Simulation summary

Q: What does DFT (PBEsol) give for ordered AlSb0.5As0.5 [P-4m2, #115]?
A: The linear CTE α_avg (300 K) is 4.072 ppm/K, the macroscopic Grüneisen parameter at 300 K is 0.525, the isobaric heat capacity at 300 K is 45.06 J/(mol K) and the third-law entropy at 298.15 K is 61.30 J/(mol K).

Task: estimate the DFT (PBEsol) result for CaTl [R-3m, #166].
Answer: linear CTE α_avg (300 K) 20.14 ppm/K, macroscopic Grüneisen parameter at 300 K 1.525, isobaric heat capacity at 300 K 50.74 J/(mol K) and third-law entropy at 298.15 K 96.12 J/(mol K)

Experiment gives TiB2 (P6/mmm) a linear thermal expansion coefficient of 7.5 10⁻⁶/K (approximate mean value), a heat capacity of 42.9 J/(mol K) (polycrystal, 296 K, purity > 98%) and a standard entropy of 28.5 J/(mol K) (298.15 K).
Task: estimate the DFT (PBE) result for AlB2-type TiB2.
Answer: linear CTE α_avg (300 K) 4.942 ppm/K, macroscopic Grüneisen parameter at 300 K 1.308, isobaric heat capacity at 300 K 44.52 J/(mol K) and third-law entropy at 298.15 K 27.939 J/(mol K)

Experiment gives LaPO4 (monazite, P21/c) a standard entropy of 108.7 J/(mol K) (298 K).
Q: What does DFT (PBEsol) give for zircon-type LaPO4?
A: The third-law entropy at 298.15 K is 107.82 J/(mol K).

Task: estimate the PET-OMAD-S (machine-learned potential) result for KSnAs [P63mc, #186].
Answer: third-law entropy at 298.15 K 129.60 J/(mol K)

Q: What does self-consistent phonons (a learned potential corrected by PBEsol, on DFT's structure as the potential relaxed it when warm) give for CsBeVO4 [P-3m1, #164] (temperature: 300)?
A: The F_vib(300 K) from SCPH with a PBEsol-corrected MLIP is 38.6 meV/atom and the lattice vibrational contribution to the entropy at 300 K within SCPH on a PBEsol-corrected potential is 154.0 J/(mol K).

Q: What does PBEsol, harmonic give for Sc5Ga13 [Cmmm, #65]?
A: The top-to-bottom frequency ratio of the lowest-lying gap in the PBEsol phonon spectrum (1 when there is no gap) is 1.2, the E_ZPE from PBEsol phonons is 29.3 meV/atom and the PBEsol vibrational entropy S_vib at 298 K is 619 J/(mol K).

Task: estimate the PBEsol, harmonic result for BaGa2Po4 [I422].
Answer: PBEsol vibrational entropy S_vib at 298 K 359.1 J/(mol K), minimum phonon wavenumber over wave vectors that double the unit cell (DFT-PBEsol, negative when imaginary) 22 cm-1, GGA-PBEsol frequency of the top Gamma-point phonon excluding the LO shift 196 cm-1, average phonon frequency (PBEsol) 89 cm-1, E_ZPE from PBEsol phonons 16.6 meV/atom and top-to-bottom frequency ratio of the lowest-lying gap in the PBEsol phonon spectrum (1 when there is no gap) 1.41

Task: estimate the PET-OMAD-S (machine-learned potential) result for rock-salt ScAs (at 15 GPa).
Answer: linear CTE α_avg (300 K) 6.053 ppm/K, macroscopic Grüneisen parameter at 300 K 1.267, isobaric heat capacity at 300 K 45.00 J/(mol K) and third-law entropy at 298.15 K 51.14 J/(mol K)

Task: estimate the r²SCAN, harmonic, at constant volume result for K3BaSbTe [P-6m2, #187] (element: Ba).
Answer: lattice specific heat at 298 K in the harmonic approximation (r2SCAN) 147.6 J/(mol K)

Task: estimate the PET-OMAD-S (machine-learned potential) result for LaIr2Si2 [I4/mmm, #139].
Answer: lowest optical-branch frequency at the BZ center (negative for an imaginary mode) 105.3 cm-1, linear CTE α_avg (300 K) 4.463 ppm/K, macroscopic Grüneisen parameter at 300 K 0.936, isobaric heat capacity at 300 K 112.90 J/(mol K) and third-law entropy at 298.15 K 150.45 J/(mol K)

Experiment gives MgAg (Pm-3m) a linear thermal expansion coefficient of 21 10⁻⁶/K (293 K) and a heat capacity of 50.2 J/(mol K) (298 K).
Q: What does PET-OMAD-S (machine-learned potential) give for B2 MgAg?
A: The linear CTE α_avg (300 K) is 23.11 ppm/K, the macroscopic Grüneisen parameter at 300 K is 2.091, the isobaric heat capacity at 300 K is 49.32 J/(mol K) and the third-law entropy at 298.15 K is 75.38 J/(mol K).

Task: estimate the a learned potential, quasi-harmonic to first order, at constant pressure, on a structure that the potential relaxed and DFT didn't result for BeB2C2 [Pmmn, #59].
Answer: MLIP-predicted specific heat at constant pressure at 300 K 55.5 J/(mol K)

Experimentally, MnO (Fm-3m) has a heat capacity of 44.77 J/(mol K) (298.15 K). Experimentally, MnO (manganosite, Fm-3m) has a standard entropy of 59.7 J/(mol K) (298 K).
Task: estimate the PET-OMat, harmonic (on a structure that the potential relaxed and DFT didn't) result for MnO [P42/mnm, #136].
Answer: upper-to-lower edge frequency ratio of the lowest phonon band gap (machine-learning potential, 1 if no gap) 1.02, ZPE (MLIP) 52.8 meV/atom, MLIP vibrational entropy S_vib at 298 K 47.2 J/(mol K) and harmonic heat capacity at 298 K by a learned potential 41.8 J/(mol K)

Q: What does PBEsol, harmonic, at constant volume give for hexagonal LiZnSb [P63mc, #186] (element: Sb)?
A: The harmonic C_v(298 K) from PBEsol is 71.1 J/(mol K).

Q: What does a learned potential, quasi-harmonic to first order, at constant pressure, on a structure that the potential relaxed and DFT didn't give for Mg5Rh6Sb6 [Im-3m]?
A: The MLIP-predicted specific heat at constant pressure at 300 K is 411 J/(mol K).